First-principles data

Crystal, Space group, System, Theory, Remark, Result
hexagonal La2O3, P-3m1, Al on La's site, HSE06, -, transition level above valence band (+1/0) 0.71 eV; transition level below conduction band (+1/0) 4.59 eV; transition level above valence band (0/-1) 4.83 eV; transition level below conduction band (0/-1) 0.47 eV
wurtzite InP, -, indium self-interstitial, r2SCAN+rVV10 with HSE06 band edges, -, transition level above valence band (+2/+1) 0.25 eV; transition level below conduction band (+2/+1) 1.23 eV; transition level above valence band (+1/0) 1.47 eV; transition level below conduction band (+1/0) 0.01 eV
B3HoLi6O9, P21/c, hydrogen at an interstitial site, HSE06, 4f levels left out, transition level above valence band (+1/-1) 3.69 eV; transition level below conduction band (+1/-1) 2.90 eV
DyMoO4Cl, C2/m, "O vacancy, site 4i at 0.46 0 0.2", r2SCAN with HSE06 band edges, further charges may be stable; 4f levels left out, transition level above valence band (+2/+1) 2.40 eV; transition level below conduction band (+2/+1) 1.40 eV; transition level above valence band (+1/0) 3.15 eV; transition level below conduction band (+1/0) 0.65 eV